We ran PET-MAD-S 1.6 (machine-learned potential) on AlBaCu$_2$ (R-3m, rhombohedral) (+2.25% uniaxial strain along [0001], other dimensions held) and found that its strain energy is 2.695 meV per atom and its stress along the uniaxial loading direction (positive for tension) is 1.686 GPa.

We ran r²SCAN on neutral antisite Ga on the Sb sublattice (Ga$_{\mathrm{Sb}}$) in AlGa$_3$P$_2$Sb$_2$ (C2, monoclinic) (32-atom cell, from the pure elements) and found that its defect formation energy is 1.79 eV.

We ran r²SCAN on Al$_2$Sc$_3$Zn$_7$ (R-3m, rhombohedral) and found that its E$_f$ is -0.34 eV/atom.

We ran r2SCAN + SOC on beta-CdP2 (P43212) and found that its thermopower of the undoped material at 900 K assuming DOS-proportional scattering is -672 uV/K.

When Ba$_3$CrO$_9$Zr$_2$ (C2/m, monoclinic) is calculated with r2SCAN+U and HSE06, the electronic part of the relative permittivity (ε$_{el}$) is 4.87, the vibrational part of the static dielectric constant is 55.3, the index of refraction (n) is 2.21, the linear birefringence is 0.084, the R (below E$_g$) is 0.141 and the clamped-ion polarisability is 27.9 Å³ per formula unit.

We ran HSE06 with spin-orbit coupling on BaKNbS$_4$ (Pnma, orthorhombic) and found that its computed band-gap energy is 2.97 eV.

We ran r2SCAN+rVV10 on Cl$_5$Pa (C2/c, monoclinic) and found that its m$_h$ at 4° to [001] is 2.7 m0, its b-axis hole mass m$_h$,b is 4.5 m0 and its hole effective mass at 4 degrees from the direction perpendicular to the bc plane is 17 m0.

We ran r²SCAN on a (010)-oriented AlBa$_2$ surface (C2/m, monoclinic) (4.5 Å film) and found that its average nearest-neighbour interatomic distance is 3.076 Å, its extent of the slab's atomic coordinates along the surface normal is 3.457 Å and its minimum interatomic distance is 2.566 Å.